Computed values

Formula  Space group  Functional  Energy above hull [meV/atom]  Cohesive energy [eV/atom]  States at Fermi level [per eV per atom]  Unenhanced Sommerfeld coefficient [mJ/(mol K²)]  Density [g/cm³]
ScCuGe  No. 62  r2SCAN meta-GGA  14  4.63  0.20  1.41  6.18